compound, space group, case, method, result
CaMg2Sb2, P-3m1, at 2 GPa, DFT (LDA), minimum optical phonon frequency ω_min at the Γ point (imaginary modes negative) 83.96 cm^-1
Sn3C3Si2, P3m1, -, MACE-MPA-0 (machine-learned potential), minimum optical phonon frequency ω_min at the Γ point (imaginary modes negative) 48.83 cm^-1
Cs2HfF6, P-3m1, -, DFT (PBEsol), minimum optical phonon frequency ω_min at the Γ point (imaginary modes negative) 51.16 cm^-1; ε_∞ (isotropic average) 2.354; polarization-averaged long-wavelength refractive index 1.534; signed birefringence (n_ε − n_ω) -0.026
ordered PtS0.5SeTe0.5, P3m1, -, rVV10, minimum optical phonon frequency ω_min at the Γ point (imaginary modes negative) 23.43 cm^-1
CaScAu2Ga2, P-3m1, at a pressure of 4 GPa, hybrid DFT (HSE06), minimum optical phonon frequency ω_min at the Γ point (imaginary modes negative) 71.40 cm^-1
Sc2GeS4, R-3m, -, DFT (LDA), minimum optical phonon frequency ω_min at the Γ point (imaginary modes negative) 16.36 cm^-1
Hg3CdSe2Te2, R3m, -, DFT (r2SCAN), minimum optical phonon frequency ω_min at the Γ point (imaginary modes negative) 16.21 cm^-1
BeMg3TeS3, R3m, -, hybrid DFT (HSE06), minimum optical phonon frequency ω_min at the Γ point (imaginary modes negative) 97.26 cm^-1
MgZr3Ir2NiAl2, Amm2, -, DFT (PBEsol), minimum optical phonon frequency ω_min at the Γ point (imaginary modes negative) 111.7 cm^-1; λ 0.508; electron mean free path at 300 K 3.362 nm
TaMo6, R-3m, -, hybrid DFT (HSE06), minimum optical phonon frequency ω_min at the Γ point (imaginary modes negative) 164.3 cm^-1
Ca2Zn3SSe4, R3m, -, DFT (PBEsol), minimum optical phonon frequency ω_min at the Γ point (imaginary modes negative) -30.78 cm^-1; ε_∞ (isotropic average) 5.886; polarization-averaged long-wavelength refractive index 2.426
Ba2Ag2Al, Immm, -, HSE12s, minimum optical phonon frequency ω_min at the Γ point (imaginary modes negative) 63.17 cm^-1
Rb2TeO3, P321, +0.75% (0001) biaxial strain, PET-OMAD-S (machine-learned potential), minimum optical phonon frequency ω_min at the Γ point (imaginary modes negative) 51.14 cm^-1
BaMg2Au2, I4/mmm, -, DFT (PBEsol), minimum optical phonon frequency ω_min at the Γ point (imaginary modes negative) 66.40 cm^-1
NaAg4I5, I4/mmm, -, DFT (PBEsol), minimum optical phonon frequency ω_min at the Γ point (imaginary modes negative) 18.57 cm^-1; ε_∞ (isotropic average) 7.115; polarization-averaged long-wavelength refractive index 2.667
ordered W0.5Mo0.5S2, P-6m2, uniaxial strain ε = -3% along [11-20], r²SCAN+D3(BJ), minimum optical phonon frequency ω_min at the Γ point (imaginary modes negative) 29.09 cm^-1